With HSE06, of the electrons alone, at long wavelengths, we obtain for Pb₂RaF₆ [Immm] an optical birefringence of 0.002 and a RI of 1.649.

Calculations on Au₃Rb₃Sb₂ [R-3m] with r2SCAN, of the electrons alone, at long wavelengths yield an optical birefringence of 0.275 and a RI of 2.839.

With r2SCAN, of the electrons alone, at long wavelengths, we obtain for Sr₂SbBr [R-3m] an optical birefringence of 0.203 and a RI of 2.392.

Calculations on Al₂NaKS₄ [I-4] with r2SCAN, of the electrons alone, at long wavelengths yield an optical birefringence of 0.041 and a RI of 1.953.

Calculations on K₂SeS₄ [C2/m] with r2SCAN, of the electrons alone, at long wavelengths yield an optical birefringence of 1.018 and a RI of 2.519.

With r2SCAN, of the electrons alone, we obtain for VAgRb₂Se₄ [Fddd] an optical birefringence of 0.351 and a RI of 2.234.

Calculations on NaSnP [R3m] with r2SCAN, of the electrons alone, at long wavelengths yield an optical birefringence of 0.665 and a RI of 2.991.

Calculations on MoLiO₃F [P2₁/m] with HSE06, of the electrons alone, at long wavelengths yield an optical birefringence of 0.268 and a RI of 1.811.